SnSb2Te3 [P-3m1] | r²SCAN+rVV10 | L*: 84 | CIE a*: 0.00 | b*: -3 | CIELAB chroma: 3
HfNbNi2Si4 [P4mm] | r2SCAN | L*: 77 | CIE a*: 0.00 | b*: 3 | CIELAB chroma: 3
Sc4MgIr5 [P4/mmm] | r2SCAN | L*: 79 | CIE a*: 2 | b*: 20 | CIELAB chroma: 20
SrPd3P2 [C2/m] | r2SCAN | L*: 72 | CIE a*: 7 | b*: 7 | CIELAB chroma: 10
Zr3Nb2Ir3 [P63/mcm] | r2SCAN | L*: 79 | CIE a*: -1 | b*: 2 | CIELAB chroma: 2
Y2Ni2Au [P4/mbm] | r2SCAN | L*: 81 | CIE a*: 0.00 | b*: 2 | CIELAB chroma: 2
SrAgZn [Imm2] | r2SCAN | L*: 87 | CIE a*: -4 | b*: -1 | CIELAB chroma: 4
Sr2Al2Si3 [C2/m] | r2SCAN | L*: 72 | CIE a*: -1 | b*: -1 | CIELAB chroma: 1
MgZrCu [I4mm] | r2SCAN | L*: 73 | CIE a*: 5 | b*: -5 | CIELAB chroma: 8
Ca3RhAg [Fmmm] | r2SCAN | L*: 80 | CIE a*: 0.00 | b*: 6 | CIELAB chroma: 6
BaPdBi2 [Cmmm] | r²SCAN+rVV10 | L*: 74 | CIE a*: 2 | b*: 6 | CIELAB chroma: 6
MgPt2Au8 [C2/m] | r2SCAN | L*: 82 | CIE a*: 0.00 | b*: 6 | CIELAB chroma: 6
Cu3Rh3Se8 [R-3m] | r2SCAN | L*: 72 | CIE a*: 0.00 | b*: -6 | CIELAB chroma: 6
Ag5BiS5 [C2/m] | r2SCAN | L*: 61 | CIE a*: -6 | b*: -3 | CIELAB chroma: 7
Sc2NiPd [Fm-3m] | r2SCAN | L*: 70 | CIE a*: 6 | b*: 12 | CIELAB chroma: 13
CuAl [Cmcm] | r2SCAN | L*: 83 | CIE a*: 2 | b*: 1 | CIELAB chroma: 2